InCdYCl6 (P-31c) was studied in r²SCAN+rVV10 shifted to the HSE06 gap, where its direct absorption onset at α = 1 μm⁻¹ equals 3.98 eV, its theoretical E_onset − Eg equals 0.21 eV, its direct absorption onset at α = 10 μm⁻¹ equals 4.68 eV, its 589 nm absorption coefficient due to k-conserving transitions equals 0.00 per μm and its ideal solar cell efficiency η (thickness L = 0.5 μm, direct absorption) equals 0.2 %.
Within r²SCAN shifted to the HSE06 gap, EuLaNaF6 (P3) is found to have a direct absorption onset at α = 1 μm⁻¹ of 3.24 eV, a theoretical E_onset − Eg of 0.02 eV, a direct absorption onset at α = 10 μm⁻¹ of 3.29 eV, a 589 nm absorption coefficient due to k-conserving transitions of 0.00 per μm and an ideal solar cell efficiency η (thickness L = 0.5 μm, direct absorption) of 1.9 %.
Nb2MnCa2O8 (C2/c) was studied in r²SCAN+U shifted to the HSE06 gap, where its direct absorption onset at α = 1 μm⁻¹ equals 3.91 eV, its theoretical E_onset − Eg equals 0.07 eV, its direct absorption onset at α = 10 μm⁻¹ equals 3.98 eV, its 589 nm absorption coefficient due to k-conserving transitions equals 0.00 per μm and its ideal solar cell efficiency η (thickness L = 0.5 μm, direct absorption) equals 0.1 %.
CaLiBrCl2 (P21/m) was studied in r²SCAN+rVV10 shifted to the HSE06 gap, where its direct absorption onset at α = 1 μm⁻¹ equals 6.59 eV, its theoretical E_onset − Eg equals 0.18 eV, its direct absorption onset at α = 10 μm⁻¹ equals 6.82 eV, its 589 nm absorption coefficient due to k-conserving transitions equals 0.00 per μm and its ideal solar cell efficiency η (thickness L = 0.5 μm, direct absorption) equals 0.0 %.
Within r²SCAN shifted to the HSE06 gap, K2OsN3O5Cl3 (P21/m) is found to have a direct absorption onset at α = 1 μm⁻¹ of 3.78 eV, a theoretical E_onset − Eg of 0.11 eV, a direct absorption onset at α = 10 μm⁻¹ of 4.39 eV, a 589 nm absorption coefficient due to k-conserving transitions of 0.00 per μm and an ideal solar cell efficiency η (thickness L = 0.5 μm, direct absorption) of 0.3 %.
Within r²SCAN shifted to the HSE06 gap, MnCaOS (P63mc) is found to have a direct absorption onset at α = 1 μm⁻¹ of 3.73 eV, a theoretical E_onset − Eg of 0.01 eV, a direct absorption onset at α = 10 μm⁻¹ of 3.81 eV, a 589 nm absorption coefficient due to k-conserving transitions of 0.00 per μm and an ideal solar cell efficiency η (thickness L = 0.5 μm, direct absorption) of 0.5 %.
Within r²SCAN+rVV10 shifted to the HSE06 gap, RbKZrBr6 (P-31c) is found to have a direct absorption onset at α = 1 μm⁻¹ of 4.07 eV, a theoretical E_onset − Eg of 0.00 eV, a direct absorption onset at α = 10 μm⁻¹ of 4.11 eV, a 589 nm absorption coefficient due to k-conserving transitions of 0.00 per μm and an ideal solar cell efficiency η (thickness L = 0.5 μm, direct absorption) of 0.0 %.
Within r²SCAN shifted to the HSE06 gap, KThO5As (C2/c) is found to have a direct absorption onset at α = 1 μm⁻¹ of 6.40 eV, a theoretical E_onset − Eg of 1.84 eV, a direct absorption onset at α = 10 μm⁻¹ of 6.93 eV, a 589 nm absorption coefficient due to k-conserving transitions of 0.00 per μm and an ideal solar cell efficiency η (thickness L = 0.5 μm, direct absorption) of 0.0 %.
Within r²SCAN shifted to the HSE06 gap, PuLi7O6 (R3) is found to have a direct absorption onset at α = 1 μm⁻¹ of 3.75 eV, a theoretical E_onset − Eg of 0.69 eV, a direct absorption onset at α = 10 μm⁻¹ of 5.27 eV, a 589 nm absorption coefficient due to k-conserving transitions of 0.00 per μm and an ideal solar cell efficiency η (thickness L = 0.5 μm, direct absorption) of 1.4 %.
VGa2Cl8 (C2/c) was studied in r²SCAN+U+rVV10 shifted to the HSE06 gap, where its direct absorption onset at α = 1 μm⁻¹ equals 4.21 eV, its theoretical E_onset − Eg equals 0.41 eV, its direct absorption onset at α = 10 μm⁻¹ equals 6.20 eV, its 589 nm absorption coefficient due to k-conserving transitions equals 0.00 per μm and its ideal solar cell efficiency η (thickness L = 0.5 μm, direct absorption) equals 0.0 %.
Within r²SCAN+rVV10 shifted to the HSE06 gap, C12H13ClN2O4 (P21) is found to have a direct absorption onset at α = 1 μm⁻¹ of 4.01 eV, a theoretical E_onset − Eg of 0.15 eV, a direct absorption onset at α = 10 μm⁻¹ of 4.09 eV, a 589 nm absorption coefficient due to k-conserving transitions of 0.00 per μm and an ideal solar cell efficiency η (thickness L = 0.5 μm, direct absorption) of 0.0 %.
SiP2S6 (R3) was studied in r²SCAN+rVV10 shifted to the HSE06 gap, where its direct absorption onset at α = 1 μm⁻¹ equals 2.82 eV, its theoretical E_onset − Eg equals 0.26 eV, its direct absorption onset at α = 10 μm⁻¹ equals 3.21 eV, its 589 nm absorption coefficient due to k-conserving transitions equals 0.00 per μm and its ideal solar cell efficiency η (thickness L = 0.5 μm, direct absorption) equals 5.8 %.
AlGeF5 (Immm) was studied in r²SCAN shifted to the HSE06 gap, where its direct absorption onset at α = 1 μm⁻¹ equals 6.01 eV, its theoretical E_onset − Eg equals 0.81 eV, its direct absorption onset at α = 10 μm⁻¹ equals 6.13 eV, its 589 nm absorption coefficient due to k-conserving transitions equals 0.00 per μm and its ideal solar cell efficiency η (thickness L = 0.5 μm, direct absorption) equals 0.0 %.
Within r²SCAN+rVV10 shifted to the HSE06 gap, AuKBr2 (R-3m) is found to have a direct absorption onset at α = 1 μm⁻¹ of 4.99 eV, a theoretical E_onset − Eg of 0.57 eV, a direct absorption onset at α = 10 μm⁻¹ of 5.64 eV, a 589 nm absorption coefficient due to k-conserving transitions of 0.00 per μm and an ideal solar cell efficiency η (thickness L = 0.5 μm, direct absorption) of 0.0 %.
Within r²SCAN shifted to the HSE06 gap, Pr5As2O10Cl (C2/m) (remark: 4f levels left out) is found to have a direct absorption onset at α = 1 μm⁻¹ of 4.55 eV, a theoretical E_onset − Eg of 0.12 eV, a direct absorption onset at α = 10 μm⁻¹ of 5.00 eV, a 589 nm absorption coefficient due to k-conserving transitions of 0.00 per μm and an ideal solar cell efficiency η (thickness L = 0.5 μm, direct absorption) of 0.0 %.
Within r²SCAN shifted to the HSE06 gap, UZnPbO5 (C2/c) is found to have a direct absorption onset at α = 1 μm⁻¹ of 3.97 eV, a theoretical E_onset − Eg of 0.36 eV, a direct absorption onset at α = 10 μm⁻¹ of 4.49 eV, a 589 nm absorption coefficient due to k-conserving transitions of 0.00 per μm and an ideal solar cell efficiency η (thickness L = 0.5 μm, direct absorption) of 0.4 %.
Cs4HCl2F (P2/m) was studied in r²SCAN+rVV10 shifted to the HSE06 gap, where its direct absorption onset at α = 1 μm⁻¹ equals 4.60 eV, its theoretical E_onset − Eg equals 0.14 eV, its direct absorption onset at α = 10 μm⁻¹ equals 5.11 eV, its 589 nm absorption coefficient due to k-conserving transitions equals 0.00 per μm and its ideal solar cell efficiency η (thickness L = 0.5 μm, direct absorption) equals 0.0 %.
Within r²SCAN+U shifted to the HSE06 gap, Cr2ZnCuBa2F14 (C2/c) is found to have a direct absorption onset at α = 1 μm⁻¹ of 4.77 eV, a theoretical E_onset − Eg of 0.40 eV, a direct absorption onset at α = 10 μm⁻¹ of 4.98 eV, a 589 nm absorption coefficient due to k-conserving transitions of 0.00 per μm and an ideal solar cell efficiency η (thickness L = 0.5 μm, direct absorption) of 0.0 %.
Within r²SCAN shifted to the HSE06 gap, Cs2Sn(IO3)6 (R-3) is found to have a direct absorption onset at α = 1 μm⁻¹ of 4.74 eV, a theoretical E_onset − Eg of 0.13 eV, a direct absorption onset at α = 10 μm⁻¹ of 4.79 eV, a 589 nm absorption coefficient due to k-conserving transitions of 0.00 per μm and an ideal solar cell efficiency η (thickness L = 0.5 μm, direct absorption) of 0.0 %.
AlSnO3 (P-31m) was studied in r²SCAN shifted to the HSE06 gap, where its direct absorption onset at α = 1 μm⁻¹ equals 3.49 eV, its theoretical E_onset − Eg equals 0.02 eV, its direct absorption onset at α = 10 μm⁻¹ equals 4.36 eV, its 589 nm absorption coefficient due to k-conserving transitions equals 0.00 per μm and its ideal solar cell efficiency η (thickness L = 0.5 μm, direct absorption) equals 1.3 %.
Rb2NaYBr6 (P21/c) was studied in r²SCAN+rVV10 shifted to the HSE06 gap, where its direct absorption onset at α = 1 μm⁻¹ equals 5.81 eV, its theoretical E_onset − Eg equals 0.07 eV, its direct absorption onset at α = 10 μm⁻¹ equals 5.89 eV, its 589 nm absorption coefficient due to k-conserving transitions equals 0.00 per μm and its ideal solar cell efficiency η (thickness L = 0.5 μm, direct absorption) equals 0.0 %.
Ba2Zn2P2O11Te (P21/c) was studied in r²SCAN shifted to the HSE06 gap, where its direct absorption onset at α = 1 μm⁻¹ equals 5.69 eV, its theoretical E_onset − Eg equals 0.06 eV, its direct absorption onset at α = 10 μm⁻¹ equals 5.78 eV, its 589 nm absorption coefficient due to k-conserving transitions equals 0.00 per μm and its ideal solar cell efficiency η (thickness L = 0.5 μm, direct absorption) equals 0.0 %.
Within r²SCAN+rVV10 shifted to the HSE06 gap, C14H19BrO4 (P21) is found to have a direct absorption onset at α = 1 μm⁻¹ of 5.89 eV, a theoretical E_onset − Eg of 0.69 eV, a direct absorption onset at α = 10 μm⁻¹ of 7.89 eV, a 589 nm absorption coefficient due to k-conserving transitions of 0.00 per μm and an ideal solar cell efficiency η (thickness L = 0.5 μm, direct absorption) of 0.0 %.
Within r²SCAN+rVV10 shifted to the HSE06 gap, CaZn2B2O6 (P-3) is found to have a direct absorption onset at α = 1 μm⁻¹ of 5.60 eV, a theoretical E_onset − Eg of 0.42 eV, a direct absorption onset at α = 10 μm⁻¹ of 6.58 eV, a 589 nm absorption coefficient due to k-conserving transitions of 0.00 per μm and an ideal solar cell efficiency η (thickness L = 0.5 μm, direct absorption) of 0.0 %.